With r2SCAN+U+rVV10, we obtain for orthorhombic Na2MnI2Br2 in Cmmm a magnitude of e²qQ/h at the Mn site of 2.92 MHz, a highest zero-field quadrupole resonance frequency of the Mn nuclei of 0.862 MHz, a V_zz(I) of -10.0 ×10²¹ V/m², an iodine electric field gradient (EFG) asymmetry parameter of 0.34, a magnitude of e²qQ/h at the I site of 167 MHz and a highest zero-field quadrupole resonance frequency of the I nuclei of 48.9 MHz.
With r²SCAN, we obtain for tetragonal HfZrRu2 in P4/mmm a magnitude of e²qQ/h at the Zr site of 1.41 MHz, a highest zero-field quadrupole resonance frequency of the Zr nuclei of 0.422 MHz, a V_zz(Ru) of 0.87 ×10²¹ V/m², a ruthenium electric field gradient (EFG) asymmetry parameter of 0.84, a magnitude of e²qQ/h at the Ru site of 9.71 MHz and a highest zero-field quadrupole resonance frequency of the Ru nuclei of 2.64 MHz.
With r²SCAN, we obtain for orthorhombic BaAu3Al2 in Cmcm a magnitude of e²qQ/h at the Al site of 3.41 MHz and a highest zero-field quadrupole resonance frequency of the Al nuclei of 0.951 MHz.
With r²SCAN, we obtain for trigonal La3Rh4Bi2Sb2 in P-3m1 a magnitude of e²qQ/h at the Sb site of 111 MHz and a highest zero-field quadrupole resonance frequency of the Sb nuclei of 33.2 MHz.
With r2SCAN+U, we obtain for trigonal LiBaCeBr6 in P-31c a magnitude of e²qQ/h at the Ba site of 5.60 MHz, a highest zero-field quadrupole resonance frequency of the Ba nuclei of 2.80 MHz, a V_zz(Br) of -7.25 ×10²¹ V/m², a bromine electric field gradient (EFG) asymmetry parameter of 0.82, a magnitude of e²qQ/h at the Br site of 54.1 MHz and a highest zero-field quadrupole resonance frequency of the Br nuclei of 30.0 MHz.
Calculations on orthorhombic VBeH in Cmcm with r²SCAN yield a magnitude of e²qQ/h at the Be site of 0.125 MHz, a highest zero-field quadrupole resonance frequency of the Be nuclei of 0.069 MHz, a V_zz(H) of 0.32 ×10²¹ V/m², a hydrogen electric field gradient (EFG) asymmetry parameter of 0.91, a magnitude of e²qQ/h at the H site of 0.022 MHz and a highest zero-field quadrupole resonance frequency of the H nuclei of 0.022 MHz.
With r²SCAN, we obtain for cubic V4Ni2N in Fd-3m a magnitude of e²qQ/h at the N site of 0.113 MHz and a highest zero-field quadrupole resonance frequency of the N nuclei of 0.089 MHz.
With r²SCAN, we obtain for tetragonal Ba4PtGa4 in P42/nmc a magnitude of e²qQ/h at the Ga site of 12.2 MHz and a highest zero-field quadrupole resonance frequency of the Ga nuclei of 6.32 MHz.
Calculations on HfCuGa2 in P4/mmm with r²SCAN yield a magnitude of e²qQ/h at the Cu site of 13.1 MHz, a highest zero-field quadrupole resonance frequency of the Cu nuclei of 6.54 MHz, a V_zz(Ga) of 9.09 ×10²¹ V/m², a gallium electric field gradient (EFG) asymmetry parameter of 0.42, a magnitude of e²qQ/h at the Ga site of 37.6 MHz and a highest zero-field quadrupole resonance frequency of the Ga nuclei of 19.3 MHz.
Calculations on tetragonal Rh5Zn2GeB2 in P4/mbm with r²SCAN yield a magnitude of e²qQ/h at the Ge site of 44.0 MHz, a highest zero-field quadrupole resonance frequency of the Ge nuclei of 7.33 MHz, a V_zz(B) of 0.31 ×10²¹ V/m², a boron electric field gradient (EFG) asymmetry parameter of 0.73, a magnitude of e²qQ/h at the B site of 0.307 MHz and a highest zero-field quadrupole resonance frequency of the B nuclei of 0.167 MHz.
With r²SCAN, we obtain for cubic CrSbS in P213 a magnitude of e²qQ/h at the Sb site of 757 MHz, a highest zero-field quadrupole resonance frequency of the Sb nuclei of 227 MHz, a V_zz(S) of 7.30 ×10²¹ V/m², a sulfur electric field gradient (EFG) asymmetry parameter of 0.00, a magnitude of e²qQ/h at the S site of 12.3 MHz and a highest zero-field quadrupole resonance frequency of the S nuclei of 6.13 MHz.
With r²SCAN, we obtain for tetragonal TaCuGe2 in P4/nmm a magnitude of e²qQ/h at the Cu site of 11.6 MHz and a highest zero-field quadrupole resonance frequency of the Cu nuclei of 5.82 MHz.
With r²SCAN, we obtain for monoclinic CaRu2B2 in C2/c a magnitude of e²qQ/h at the Ru site of 101 MHz and a highest zero-field quadrupole resonance frequency of the Ru nuclei of 28.2 MHz.
With r²SCAN, we obtain for EuNiIn2 in Cmcm a magnitude of e²qQ/h at the Ni site of 9.55 MHz, a highest zero-field quadrupole resonance frequency of the Ni nuclei of 5.06 MHz, a V_zz(In) of 9.00 ×10²¹ V/m², an indium electric field gradient (EFG) asymmetry parameter of 0.29, a magnitude of e²qQ/h at the In site of 168 MHz and a highest zero-field quadrupole resonance frequency of the In nuclei of 27.8 MHz.
Calculations on orthorhombic GaAsO3 in Pcca with r²SCAN yield a magnitude of e²qQ/h at the As site of 201 MHz and a highest zero-field quadrupole resonance frequency of the As nuclei of 107 MHz.
With r2SCAN+rVV10, we obtain for triclinic C22H18F4I2N2S2 in P-1 a magnitude of e²qQ/h at the S site of 30.4 MHz, a highest zero-field quadrupole resonance frequency of the S nuclei of 17.4 MHz, a V_zz(I) of 126 ×10²¹ V/m², an iodine electric field gradient (EFG) asymmetry parameter of 0.08, a magnitude of e²qQ/h at the I site of 2101 MHz and a highest zero-field quadrupole resonance frequency of the I nuclei of 630 MHz.
Calculations on hexagonal La3NiPd2Sn3 in P-62m with r²SCAN yield a magnitude of e²qQ/h at the Ni site of 12.1 MHz, a highest zero-field quadrupole resonance frequency of the Ni nuclei of 6.03 MHz, a V_zz(Pd) of 15.2 ×10²¹ V/m², a palladium electric field gradient (EFG) asymmetry parameter of 0.00, a magnitude of e²qQ/h at the Pd site of 242 MHz and a highest zero-field quadrupole resonance frequency of the Pd nuclei of 72.7 MHz.
Calculations on monoclinic C4H18CaCl2O8 in C2/c with r2SCAN+rVV10 yield a magnitude of e²qQ/h at the Cl site of 3.39 MHz and a highest zero-field quadrupole resonance frequency of the Cl nuclei of 1.94 MHz.
With r²SCAN, we obtain for TaRu2Rh in P4/mmm a magnitude of e²qQ/h at the Ru site of 14.9 MHz, a highest zero-field quadrupole resonance frequency of the Ru nuclei of 4.42 MHz, a V_zz(Rh) of -3.36 ×10²¹ V/m² and a rhodium electric field gradient (EFG) asymmetry parameter of 0.00.
With r²SCAN, we obtain for K4LiReO6 in C2/m a magnitude of e²qQ/h at the Re site of 903 MHz and a highest zero-field quadrupole resonance frequency of the Re nuclei of 256 MHz.
Calculations on Sc4AuZnGa2 in R-3m with r²SCAN yield a magnitude of e²qQ/h at the Ga site of 0.899 MHz and a highest zero-field quadrupole resonance frequency of the Ga nuclei of 0.449 MHz.
Calculations on Ba2ScWO6 in R-3m with r2SCAN+U yield a magnitude of e²qQ/h at the O site of 1.43 MHz and a highest zero-field quadrupole resonance frequency of the O nuclei of 0.385 MHz.
With r²SCAN, we obtain for thortveitite-type scandium pyrogermanate a magnitude of e²qQ/h at the Ge site of 25.3 MHz and a highest zero-field quadrupole resonance frequency of the Ge nuclei of 4.21 MHz.
Calculations on orthorhombic LaNiCuGa5 in Imm2 with r²SCAN yield a magnitude of e²qQ/h at the Ni site of 2.69 MHz, a highest zero-field quadrupole resonance frequency of the Ni nuclei of 1.37 MHz, a V_zz(Cu) of 1.11 ×10²¹ V/m², a copper electric field gradient (EFG) asymmetry parameter of 0.38, a magnitude of e²qQ/h at the Cu site of 5.93 MHz and a highest zero-field quadrupole resonance frequency of the Cu nuclei of 3.04 MHz.